DFT results

SrRh (P63/mmc) by DFT (r2SCAN) -> mean Bader charge (Sr) 1.29 e, mean Bader charge (Rh) -1.29 e
Sr2CaPd6Pt3 (R-3m) by DFT (r2SCAN) -> electrons per atom (filled shells, Pd 4d) 9.4, band centre from the Fermi level (filled shells, Pd 4d) -2.74 eV, electrons per atom (filled shells, Pt 5d) 9.2, band centre from the Fermi level (filled shells, Pt 5d) -2.64 eV
cubic CsSrCl3 (Pm-3m), electrons by HSE06 with spin–orbit coupling -> highest power factor over relaxation time (300 K) 2.7 ×10¹⁰ W/(m K² s), highest power factor over relaxation time (600 K) 7.4 ×10¹⁰ W/(m K² s), highest power factor over relaxation time (900 K) 13 ×10¹⁰ W/(m K² s)
tetragonal ordered Rb$_{0.25}$Na$_{0.75}$Li$_3$SiO$_4$ (I4/m, no. 87) by hybrid DFT (HSE06) -> calculated band gap 6.59 eV
BaNi6P2 (P4/mmm) by DFT (r2SCAN) -> states at the Fermi level per eV per atom of its element (Ba 5d) 0.26, states at the Fermi level per eV per atom of its element (Ni 3d) 1.09, states at the Fermi level per eV per atom of its element (P 3p) 0.36
Pb5ZrTi4O15 (Cmm2), Tl on Pb's site, site 2a at 0 0 0, in the growth that favours it most by r2SCAN with HSE06 band edges (remark: further charges may be stable) -> formation energy with Fermi level at valence band top (charge +1) 0.48 eV, formation energy with Fermi level at valence band top (charge -1) 1.60 eV
rhombohedral YPtAl$_4$Ge$_2$ (R$\bar{3}$m, no. 166) by DFT (r2SCAN) -> interband ε2 (3 eV) 16, interband ε2 (5 eV) 13
schaurteite (Ca$_3$Ge(SO$_4$)$_2$(OH)$_6$·3H$_2$O) by DFT (r2SCAN) -> shear modulus 31.4 GPa, Young's modulus 79.6 GPa, Poisson ratio 0.27, density 2.66 g/cm³, hydrostatic bulk modulus 55.3 GPa, universal anisotropy index 0.27; vs measured: Ca3Ge(SO4)2(OH)6(H2O)3 (schaurteite): density 2.642 g/cm³ (calculated from cell)
orthorhombic V$_2$MoSi (Ama2, no. 40), v$_{Si}^{0}$, pure-element reservoirs, 32-atom supercell by DFT (r2SCAN) -> formation energy 5.46 eV
trigonal Pb$_2$SnSTe$_2$ (11$\bar{2}$0) (P$\bar{3}$m1, no. 164), film 8.8 angstroms in thickness by DFT (LDA) -> surface electron affinity 3.98 eV
Ge4Se3S (P-1), Zr on Ge's site, site 2i at 0.24 0.62 0.62 by hybrid DFT (HSE06) (remark: further charges may be stable) -> zero phonon line (electron capture at charge +2) 0.89 eV, relaxation energy (electron capture at charge +2) 0.21 eV, mean phonon energy (electron capture at charge +2) 21 meV, lower bound on the Huang Rhys factor (electron capture at charge +2) 10.0, classical barrier to nonradiative capture (electron capture at charge +2) 0.54 eV, emission peak if radiative (electron capture at charge +2) 0.68 eV
tetragonal Ti$_4$Ru$_5$Al (P4/mmm, no. 123) by DFT (r2SCAN) -> states at the Fermi level per eV per atom of its element (Ti 3d) 0.18, states at the Fermi level per eV per atom of its element (Ru 4d) 0.13, states at the Fermi level per eV per atom of its element (Al 3p) 0.17
tetragonal Be$_2$SiC$_2$ (P$\bar{4}$m2, no. 115) by diffusion Monte Carlo on cohesion (with LDA's fixed nodes) -> cohesive energy by diffusion Monte Carlo 5.36 eV per atom
P4/nmm ZrSiSe (001) on top of I$\bar{4}$2m Cu$_2$CdSnTe$_4$ (103) by r2SCAN+rVV10 (remark: this method failed a lab check: work of separation) -> work of separation 0.24 J/m²
trigonal KLiRuF$_6$ (P312, no. 149) by r2SCAN shifted to the HSE06 gap -> refractive index at long wavelengths 1.51, electronic permittivity 2.27, refractive index at 589 nm 1.53, birefringence at long wavelengths 0.017, birefringence at 589 nm 0.022, onset of direct absorption at 1 per μm 2.54 eV
monoclinic C$_4$H$_{12}$Cu$_2$F$_4$N$_2$O$_4$ (C2/c, no. 15) by r2SCAN+rVV10 -> elastic constant (C44) 14.0 GPa, elastic constant (C55) 8.4 GPa, elastic constant (C66) 7.1 GPa, elastic constant (C15) 8.4 GPa, elastic constant (C25) 7.7 GPa, elastic constant (C35) 6.9 GPa
Y4MgSe5 (I4/m) by DFT (r2SCAN) -> colour CIELAB (L*) 74, colour CIELAB (a*) 2, colour CIELAB (b*) 57, colour CIELAB (C*) 57
tetragonal BaPdCuSn$_2$ (I$\bar{4}$m2, no. 119) by DFT (r2SCAN) -> colour CIELAB (L*) 72, colour CIELAB (a*) 2, colour CIELAB (b*) 0.00, colour CIELAB (C*) 2
MgLa2GaN (P4/mmm) by SevenNet-l3i5 (machine-learned potential) -> lowest optical phonon at the zone centre (negative if imaginary) -49.31 cm⁻¹
rhombohedral ordered MgS$_{0.5}$Se$_{0.5}$ (R$\bar{3}$m, no. 166), biaxially strained by -0.5% in the (0001) plane by DFT (r2SCAN) -> lowest optical phonon at the zone centre (negative if imaginary) 139.9 cm⁻¹, mean lattice thermal conductivity at 300 K 6.089 W/(m K), lattice thermal conductivity across the c axis at 300 K 6.140 W/(m K), lattice thermal conductivity along the c axis at 300 K 5.987 W/(m K), mean lattice thermal conductivity at 300 K with a single isotope of each element 6.279 W/(m K)
tetragonal Cs$_2$TlMg$_2$Br$_7$ (I4/mmm, no. 139) by r2SCAN+rVV10 -> volume 32.7 Å³/atom
antifluorite lithium selenide by MS2 -> lattice constant a 5.945 Å; vs measured: a = 6 Å (fluorite, X-ray diffraction)
tetragonal Cu$_2$PdSiTe$_4$ (I$\bar{4}$2m, no. 121) by hybrid DFT (HSE06) -> calculated band gap 0.00 eV
monoclinic Bi$_2$Cu(SeO$_3$)$_4$ (P2$_1$/c, no. 14) by hybrid DFT (HSE06) -> electronic permittivity 3.82, refractive index 1.95, birefringence 0.094, reflectance below the gap 0.104, electronic polarisability 33.6 Å³ per formula unit
cubic AgMnCr$_4$S$_8$ (F$\bar{4}$3m, no. 216) by DFT (r2SCAN) -> states at the Fermi level 0.34 per eV per atom
CrOF3 (P41) by r2SCAN+U -> mean Bader basin volume (Cr) 6.5 Å³, mean Bader basin volume (O) 13.8 Å³, mean Bader basin volume (F) 12.9 Å³
monoclinic Na$_3$Cr$_2$ZrTe$_6$ (C2/m, no. 12) by r2SCAN+rVV10 -> field gradient Vzz (Cr) -0.25 ×10²¹ V/m², field gradient's asymmetry (Cr) 0.96, quadrupole coupling size (Cr) 0.900 MHz, highest NQR line (Cr) 0.514 MHz, field gradient Vzz (Zr) 0.45 ×10²¹ V/m², field gradient's asymmetry (Zr) 0.17
Sr3V0.5P1.5O8 (R-3m), random alloy by DFT (r2SCAN) -> mixing energy 2.2 meV/atom, interaction parameter 0.077 eV per shared site, density 4.51 g/cm³, volume above Vegard's law 0.0 %
monoclinic K$_3$Na$_2$ReO$_6$ (C2/m, no. 12) by DFT (r2SCAN) -> nearest neighbours (Re–O) 1.90 Å, nearest neighbours (Na–O) 2.40 Å, nearest neighbours (K–O) 2.57 Å
SiP2O7 (P63/m) by hybrid DFT (HSE06) -> calculated least direct gap 8.19 eV, calculated band gap with spin-orbit coupling 8.19 eV
tetragonal PdBi$_2$ (I4/mmm, no. 139) by r2SCAN+rVV10 -> quadrupole coupling size (Bi) 16.6 MHz, highest NQR line (Bi) 2.77 MHz
orthorhombic MnGa$_2$MoO$_8$ (Cmmm, no. 65) by r2SCAN+U -> field gradient Vzz (Mn) -6.05 ×10²¹ V/m², field gradient's asymmetry (Mn) 0.32, quadrupole coupling size (Mn) 48.2 MHz, highest NQR line (Mn) 14.2 MHz, field gradient Vzz (Ga) 8.52 ×10²¹ V/m², field gradient's asymmetry (Ga) 0.24